Computed values

Task: estimate the HSE06 result for monoclinic Sn$_{2}$Cu$_{2}$Mg [C2/m, no. 12].
Answer: unit cell volume 203.8 Å³, number of atoms in the cell 10 and volume per atom 20.38 Å³

Q: What does AM05 give for Ag2AuIn [P4/mmm]?
A: The cell volume V is 70.94 Å³ and the number of atoms in the cell is 4.

Q: What does r2SCAN give for PtAu2ZrO5 [Pm]?
A: The volume of the conventional unit cell is 237.2 Å³ and the number of atoms in the cell is 18.

Q: What does r²SCAN+rVV10 give for Cs2Cd3SiAs4 [C222]?
A: The cell volume is 567.8 Å³ and the number of atoms in the cell is 20.

Q: What does r2SCAN give for rhombohedral KFrBr$_{2}$ [R$\bar{3}$m, no. 166]?
A: The unit cell volume (hexagonal axes, 12 atoms) is 521.3 Å³.

Q: What does HSE06 give for trigonal Al$_{2}$InP$_{2}$As [P3m1, no. 156]?
A: The unit cell volume (12 atoms) is 274.6 Å³.

Q: What does r²SCAN+rVV10 give for triclinic CuSe$_{4}$S$_{2}$Br$_{2}$ [P$\bar{1}$, no. 2]?
A: The volume of the unit cell is 226.4 Å³ and the number of atoms in the cell is 9.

Q: What does MACE-MPA-0 (machine-learned potential) give for monoclinic NbLu$_{2}$KO$_{6}$ [P2$_{1}$/c, no. 14]?
A: The cell volume V is 284.8 Å³ and the number of formula units Z is 2.

Task: estimate the PBEsol result for Fe2Pd4SeS3 [Cm].
Answer: unit-cell volume 283.1 Å³ and number of formula units Z 2

Q: What does r2SCAN give for zinc-blende LiF?
A: The cell volume (Z = 4) is 78.96 Å³.

Q: What does HSE06 give for orthorhombic NiCo$_{4}$ [Immm, no. 71] (remark: doubtful: the cell isn't fully relaxed)?
A: The cell volume V is 115.9 Å³ and the number of atoms in the cell is 10.

Task: estimate the GFN1-xTB (tight binding) result for tetragonal ordered Ga$_{0.8}$Al$_{0.2}$As [I$\bar{4}$, no. 82].
Answer: conventional cell volume 470.8 Å³ and number of atoms in the cell 20